DFT results

At the DFT-r2SCAN level, trirutile-type Al2TeO6 shows a formation energy of -2.38 eV/atom.
According to DFT-r2SCAN, NaBa2B17C (space group Cm) has a formation energy of -0.37 eV/atom.
At the DFT-PBEsol level, Al3CuFe2 (space group #123) shows a formation energy of -0.34 eV/atom.
At the rVV10 level, a free-standing 2D crystal of Zr3S2Se4 (space group #12) (1 layer) shows a formation energy of -1.34 eV/atom.